Computed values

tetragonal CdGeAs$_{2}$(100) with a hexagonal ZnO(10-10) overlayer by r²SCAN+rVV10 with HSE06 band edges => VBM of ZnO relative to CdGeAs$_{2}$ -2.12 eV, CBM of ZnO relative to CdGeAs$_{2}$ -0.06 eV
Pt7Ag in Fm-3m, on the lattice of Pt7Ni by PET-OMat-S (machine-learned potential) => lowest zone-center optical phonon frequency (negative if imaginary) 84.91 cm^-1
LaMg$_{2}$Sn$_{2}$ in P4/mmm by r2SCAN => real relative permittivity (n² − k²) at 633 nm -0.41, imaginary part of the relative permittivity at 633 nm 20
PdIn$_{3}$ in Cmcm by r2SCAN (remark: metallic, and in good metals electrons carry most of the heat) => bulk/shear modulus ratio 2.97, longitudinal sound velocity 3.53 km s⁻¹, shear wave velocity 1.70 km s⁻¹, v$_{m}$ 1.91 km s⁻¹, Debye temperature θ$_{D}$ 204 K, minimum lattice thermal conductivity κ$_{min}$ 0.50 W m-1 K-1
V$_{6}$AlGe in Pm-3, (221) facet by r2SCAN => E$_{surf}$ 2.33 J/m2
K$_{2}$NaTe$_{2}$I in P6$_{3}$/mmc by r²SCAN+rVV10 => elastic shear modulus 7 GPa, Young's modulus 17 GPa
Li4NiMn3(PO4)4 in Pm by r²SCAN+U => CBM effective mass 9.20 mₑ
vertical InOBr/WSe$_{2}$ heterostructure of monolayers by HSE06 with r²SCAN's spin-orbit shift => calculated band gap E$_{g}$ of WSe$_{2}$ 1.72 eV, calculated band gap E$_{g}$ of InOBr 3.65 eV
Yb4Rh7As6 in Im-3m by r2SCAN => unscreened Drude plasma energy 2.17 eV, lowest plasmon frequency 17.80 eV, solar absorptance α$_{s}$ (opaque) 45 %, visible light transmittance of a 10 nm film 26 %, mean imaginary part of the interband dielectric function from 800 to 2500 nm 35
TiNb$_{2}$Co$_{2}$NiSi$_{3}$ in Pnma, (031) facet, no spin by r2SCAN => work function 3.49 eV
CuGaSeS in I212121 by r2SCAN => highest Γ-point phonon frequency of the simulation cell 333.2 cm^-1
RbIBr$_{2}$ in R-3m by WC+SOC => calculated E$_{g}$^dir 1.851 eV